{"compound": "ScTi2Sn", "space_group": "Cmcm", "method": "DFT-r2SCAN", "formation energy [eV atom⁻¹]": -0.44}
{"compound": "CoNi4Ru2Ge4", "space_group": "P3m1", "method": "DFT-HSE06", "DOS within ~0.4 eV of EF [states/eV per atom]": 0.477}
{"compound": "CoRu2Cu", "space_group": "P4/mmm", "method": "r²SCAN+SOC", "magnetic moment [μB/atom]": 0.66}
{"compound": "BaLa2ZnO5", "space_group": "I4/mcm", "method": "DFT-r2SCAN", "electronic contribution to the dielectric constant": 4.46, "ε_ion": 26.5, "optical refractive index": 2.11, "birefringence": 0.027, "reflectivity below the band gap": 0.128, "αe [Å³ per formula unit]": 17.7}